Calculated properties

Within r2SCAN+rVV10, amorphous Si39Y36Al25 oxynitride with 20% N (remark: a learned potential made the glass) is found to have a density of 3.81 g/cm³.

Within GGA-PBEsol, WDyO₄ (Cmmm) is found to have a density of 8.771 g/cm³, a mean distance to the nearest neighbour of 1.995 Å, a lattice constant a of 6.866 Å, a lattice constant b of 6.953 Å, a lattice constant c of 3.254 Å and a mean distance from the Dy site to its 6 nearest neighbours of 2.249 Å.

Within r²SCAN, Zn₇Cu₂Mg₁₂ (P3̄) is found to have a density of 3.91 g/cm³, an energy above competing phases of 74 meV/atom, a cohesive energy of 1.89 eV/atom and a states at Fermi level of 0.32 per eV per atom.

Within r2SCAN+rVV10, amorphous zirconium lanthanum oxide (Zr₀.₈₄La₀.₁₆O₁.₉₂) (remark: a learned potential made the glass) is found to have a density of 5.611 g/cm³, a Young's modulus of 124.689 GPa, a mean coordination of the cations of 6.614, a mean bond length of 2.200 Å and a formation energy of -3.693 eV/atom.

Within r²SCAN, Fe₄VTi₃Sb₄ (Pm) is found to have a density of 7.26 g/cm³, an energy above competing phases of 152 meV/atom, a cohesive energy of 4.15 eV/atom and a states at Fermi level of 0.53 per eV per atom.

Within r2SCAN+rVV10, amorphous Si68Al18Ca14 oxynitride with 25% N (remark: a learned potential made the glass) is found to have a density of 2.79 g/cm³.

amorphous IZO (In:Zn = 66:34) was studied in r2SCAN+rVV10 (remark: a learned potential made the glass), where its density equals 6.457 g/cm³, its Young's modulus equals 95.040 GPa, its mean coordination of the cations equals 5.016, its mean bond length equals 2.108 Å and its formation energy equals -1.698 eV/atom.

Within r2SCAN+rVV10, amorphous HfYON (24.8 at.% Hf, 15.2 at.% Y, 35.4 at.% O and 24.6 at.% N) (remark: a learned potential made the glass) is found to have a density of 7.90 g/cm³.

amorphous Te-As-Se (32 at.% As and 26 at.% Se, balance Te) was studied in r2SCAN+rVV10 (remark: a learned potential made the glass), where its density equals 5.09 g/cm³.

Within r²SCAN, HfZnO₃ (R3̄) is found to have a density of 8.407 g/cm³, a mean distance to the nearest neighbour of 2.032 Å, a lattice constant a of 5.334 Å and a mean distance from the Hf site to its 6 nearest neighbours of 2.094 Å.

Ga₂GeSe (I4̄2d) was studied in r²SCAN, where its density equals 5.09 g/cm³, its energy above competing phases equals -6 meV/atom and its cohesive energy equals 3.37 eV/atom.

amorphous zirconium strontium oxide (Sr/(Zr+Sr) = 0.4) was studied in r2SCAN+rVV10 (remark: a learned potential made the glass), where its density equals 4.966 g/cm³, its Young's modulus equals 95.850 GPa, its mean coordination of the cations equals 6.335, its mean bond length equals 2.313 Å and its formation energy equals -3.531 eV/atom.

Zn₈Cu₂Pd (Imm2) was studied in r²SCAN, where its density equals 8.26 g/cm³.

amorphous tin aluminum magnesium oxide (Al/(Sn+Al+Mg) = 0.26, Mg/(Sn+Al+Mg) = 0.09) was studied in r2SCAN+rVV10 (remark: a learned potential made the glass), where its density equals 5.75 g/cm³.

Mo₁₀Ba₁₀O₂₉ (P4/m) was studied in r²SCAN, where its density equals 6.97 g/cm³, its energy above competing phases equals 42 meV/atom, its cohesive energy equals 5.82 eV/atom and its states at Fermi level equals 0.30 per eV per atom.

Within r2SCAN+rVV10, WTa₄Sb₃As (Cm) is found to have a density of 12.57 g/cm³, an energy above competing phases of 83 meV/atom, a cohesive energy of 6.13 eV/atom and a states at Fermi level of 0.38 per eV per atom.

Within r²SCAN, In₃Nd₅Ca (P6̄2m) is found to have a density of 6.58 g/cm³, an energy above competing phases of -3 meV/atom and a states at Fermi level of 0.39 per eV per atom.

In₄Sb₃Se (I4/mmm) was studied in r2SCAN+rVV10, where its density equals 6.98 g/cm³, its energy above competing phases equals 99 meV/atom, its cohesive energy equals 2.92 eV/atom and its states at Fermi level equals 0.37 per eV per atom.

Within HSE06+D3, SnHf₂Se₆ (R3̄) is found to have a density of 6.663 g/cm³, a mean distance to the nearest neighbour of 2.674 Å, a lattice constant a of 6.531 Å, a lattice constant c of 19.22 Å and a mean distance from the Sn site to its 6 nearest neighbours of 2.701 Å.

amorphous tin germanium tungsten aluminum oxide (Ge/(Sn+Ge+W+Al) = 0.28, W/(Sn+Ge+W+Al) = 0.17, Al/(Sn+Ge+W+Al) = 0.05) was studied in r2SCAN+rVV10 (remark: a learned potential made the glass), where its density equals 5.74 g/cm³.

Within r2SCAN+rVV10, P2S5 (C2) is found to have a density of 2.28 g/cm³, an energy above competing phases of 33 meV/atom and a cohesive energy of 3.39 eV/atom. As measured, P2S5 (P-1) has a density of 2.03 g/cm³ (given as relative density).

Within r2SCAN+rVV10, amorphous ZTO (Zn:Sn = 70:30) (remark: a learned potential made the glass) is found to have a density of 6.05 g/cm³.

Pd₂LaSb (Fm3̄m) was studied in r²SCAN, where its density equals 9.200 g/cm³, its mean distance to the nearest neighbour equals 3.028 Å, its lattice constant a equals 6.992 Å and its mean distance from the La site to its 8 nearest neighbours equals 3.028 Å.

amorphous tin germanium tungsten aluminum oxide (Ge/(Sn+Ge+W+Al) = 0.28, W/(Sn+Ge+W+Al) = 0.17, Al/(Sn+Ge+W+Al) = 0.05) was studied in r2SCAN+rVV10 (remark: a learned potential made the glass), where its density equals 5.741 g/cm³, its Young's modulus equals 86.7 GPa, its mean coordination of the cations equals 5.18, its mean bond length equals 1.944 Å and its formation energy equals -1.86 eV/atom.

Within r2SCAN+rVV10, amorphous B64Al36 oxide (remark: a learned potential made the glass) is found to have a density of 2.265 g/cm³, a Young's modulus of 58.373 GPa, a mean coordination of the cations of 3.567, a mean bond length of 1.568 Å and a formation energy of -2.737 eV/atom.

Within a learned potential, amorphous SiScON (27.4 at.% Si, 10.6 at.% Sc, 44.6 at.% O and 17.4 at.% N) is found to have a density of 2.865 g/cm³, a number density of 78.266 atoms/nm³ and a mean coordination of the cations of 4.424.

Within r²SCAN, amorphous Zr-P-Ir-Si (25 at.% P, 14 at.% Ir and 5 at.% Si, balance Zr) (remark: a learned potential made the glass) is found to have a density of 7.64 g/cm³.

amorphous Ge-Te-Se (28 at.% Te and 23 at.% Se, balance Ge) was studied in r2SCAN+rVV10 (remark: a learned potential made the glass), where its density equals 5.184 g/cm³, its Young's modulus equals 28.988 GPa, its mean coordination equals 3.000, its mean bond length equals 2.614 Å and its formation energy equals -0.017 eV/atom.

Within GGA-PBEsol, AgF₂H (R3̄m) is found to have a density of 4.413 g/cm³, a mean distance to the nearest neighbour of 1.470 Å, a lattice constant a of 3.692 Å, a lattice constant c of 14.05 Å and a mean distance from the Ag site to its 6 nearest neighbours of 2.444 Å.

Gd₂Si₂O₇ (C2/m) was studied in r²SCAN, where its density equals 5.41 g/cm³, its energy above competing phases equals 9 meV/atom and its cohesive energy equals 6.82 eV/atom. When Gd2Si2O7 (Pna21) is measured, the density is 5.33 g/cm³ (directly measured density).

Cu₂La₄O (I4/mmm) was studied in r²SCAN, where its density equals 6.49 g/cm³, its energy above competing phases equals 45 meV/atom, its cohesive energy equals 4.69 eV/atom and its states at Fermi level equals 0.88 per eV per atom.

Within r²SCAN, IrRuSe₄ (Pnma) is found to have a density of 8.82 g/cm³, an energy above competing phases of 7 meV/atom and a cohesive energy of 4.39 eV/atom.